r²SCAN run on Ag2FeKO8V2 (#147) finished: cell volume = 188.2 Å³, number of formula units Z = 1
rSCAN run on half-Heusler CoGeV finished: volume of the conventional unit cell (12 atoms) = 163.6 Å³
r²SCAN+rVV10 run on C2Li2O6Zn (#148) finished: unit cell volume (hexagonal axes, Z = 3) = 294.0 Å³
LDA run on Ti2CGa MAX phase (P63/mmc) finished: unit cell volume = 103.8 Å³, number of formula units Z = 2
LDA run on HfK2Se4Sn (#10) finished: cell volume (Z = 1) = 210.1 Å³, volume per atom = 26.26 Å³
BEEF-vdW run on HfNbSe2Te2 (#156) finished: unit-cell volume = 165.1 Å³, number of atoms in the cell = 6
r²SCAN run on MgPb2S5Sn2 (#166) finished: unit cell volume (hexagonal axes) = 723.0 Å³, number of formula units Z = 3
GGA-PBE run on Al2C2Ca (#10) finished: cell volume = 73.99 Å³, number of atoms in the cell = 5
PET-OMat-S (machine-learned potential) run on Al2CNi4Ru2 (#123) finished: cell volume = 105.8 Å³, number of atoms in the cell = 9, volume per atom = 11.76 Å³
r²SCAN+rVV10 run on LuOCl (Pmmn) finished: unit-cell volume = 122.9 Å³, number of formula units Z = 2
r²SCAN run on Au4Ba3Ga4 (#71) finished: unit cell volume = 568.0 Å³, number of formula units Z = 2
r²SCAN+rVV10 run on InLaTe3Zn (#63) finished: unit cell volume (24 atoms) = 795.8 Å³